DFT results

Al₂MgN₄Si (I4̄2m, No. 121) by DFT (r2SCAN) => high-frequency edge of the phonon DOS 964 cm⁻¹, frequency of the uppermost LO branch as q → 0 964 cm⁻¹, mean vibrational frequency 532 cm⁻¹, Debye temperature θD from the average phonon frequency 1021 K, largest phonon band gap 32 cm⁻¹, ZPVE 98.9 meV per atom
As₄SiSnZn₂ (I4̄, No. 82) by DFT (r2SCAN) => high-frequency edge of the phonon DOS 392 cm⁻¹, frequency of the uppermost LO branch as q → 0 384 cm⁻¹, mean vibrational frequency 185 cm⁻¹, Debye temperature θD from the average phonon frequency 355 K, largest phonon band gap 108 cm⁻¹, ZPVE 34.4 meV per atom
chalcopyrite CdP₂Si by DFT (r2SCAN) => high-frequency edge of the phonon DOS 503 cm⁻¹, frequency of the uppermost LO branch as q → 0 503 cm⁻¹, mean vibrational frequency 264 cm⁻¹, Debye temperature θD from the average phonon frequency 507 K, largest phonon band gap 55 cm⁻¹, ZPVE 49.1 meV per atom; vs expt.: Debye temperature = 282 K (chalcopyrite)
nickel chromium sulfide NiCr₃S₆ (R3̄, No. 148) by DFT (r2SCAN) => high-frequency edge of the phonon DOS 360 cm⁻¹, mean vibrational frequency 230 cm⁻¹, Debye temperature θD from the average phonon frequency 442 K, largest phonon band gap 22 cm⁻¹, ZPVE 42.8 meV per atom, cv at 298 K 0.548 kJ/(kg K)
barium antimonide Ba₃Sb₂ (P3̄m1, No. 164) by r2SCAN+rVV10 => high-frequency edge of the phonon DOS 138 cm⁻¹, frequency of the uppermost LO branch as q → 0 138 cm⁻¹, mean vibrational frequency 78 cm⁻¹, Debye temperature θD from the average phonon frequency 149 K, largest phonon band gap 0 cm⁻¹, ZPVE 14.5 meV per atom
thallium ytterbium sulfide TlYbS₂ (R3̄m, No. 166) by DFT (r2SCAN) (remark: may be too low, without LO-TO splitting) => high-frequency edge of the phonon DOS 252 cm⁻¹
sodium erbium chloride Na₃ErCl₆ (P2₁/c, No. 14) by r2SCAN+rVV10 => high-frequency edge of the phonon DOS 301 cm⁻¹, frequency of the uppermost LO branch as q → 0 301 cm⁻¹, mean vibrational frequency 145 cm⁻¹, Debye temperature θD from the average phonon frequency 278 K, largest phonon band gap 7 cm⁻¹, ZPVE 27.0 meV per atom